Na2MnF6 in #162, spins alternating (10-10) planes
functional: r²SCAN+rVV10
computed band-gap energy: 3.42 eV

YRu2GeP in I4mm
functional: DFT (r2SCAN)
electric field gradient V_zz at Ge: 6.18 ×10²¹ V/m²
EFG asymmetry parameter η at the Ge site: 0.00
Ge NQCC (absolute value): 29.3 MHz
highest NQR transition frequency for Ge: 4.88 MHz
electric field gradient V_zz at P: 3.56 ×10²¹ V/m²
EFG asymmetry parameter η at the P site: 0.00

BaLa2PtO5 in #127, n-type carriers
functional: HSE06+SOC
Seebeck coefficient (1e+18 cm⁻³ doping, 600 K): -593 μV/K
Seebeck coefficient (1e+19 cm⁻³ doping, 600 K): -396 μV/K
Seebeck coefficient (1e+20 cm⁻³ doping, 600 K): -207 μV/K
Seebeck coefficient (1e+21 cm⁻³ doping, 600 K): -72 μV/K

YRh2Zn in #123
functional: DFT (r2SCAN)
real part ε_1 of the complex permittivity for 633 nm light: -0.12
imaginary permittivity ε″ at 633 nm: 19